DFT results

Compound & Space group & System & Theory & Result \\
\hline
hafnium disulfide & P6$_3$mc & - & DFT (LDA) & volume 21.2 Å³ per atom \\
NbV$_2$O$_6$ & P1 & T = 300 K & r2SCAN+U & lattice thermal conductivity (a) 9.6 W/(m K); lattice thermal conductivity (b) 8.3 W/(m K); lattice thermal conductivity (c) 9.1 W/(m K) \\
NaLiGe$_2$F$_6$ & C2/c & - & r2SCAN shifted to the HSE06 gap & refractive index at 589 nm (along b) 1.53; refractive index at 589 nm (at 10° from c) 1.55; refractive index at 589 nm (nearly perpendicular to the bc plane) 1.63 \\
lithium hexathiohypodiphosphate & P-3m1 & substitutional N on the S site, most favourable growth environment for this defect, position 6i, (x, y, z) = (0.44, 0.56, 0.75) & r2SCAN with HSE06 band edges & formation energy with Fermi level in mid gap 1.48 eV \\